## Ag₃SI in R32
PET-OMAD-S+D3(BJ) (machine-learned potential) results
unit-cell volume (hexagonal axes): 329.8 Å³
number of formula units Z: 3

## TiTaWSi₆ in P2
PET-OMat-S (machine-learned potential) results
unit-cell volume (9 atoms): 127.1 Å³

## LiZrPtIn in F-43m
r²SCAN results
unit-cell volume (Z = 4): 275.6 Å³

## WCo₅Pt₆ in Cmmm
r²SCAN results
unit-cell volume (Z = 2): 328.8 Å³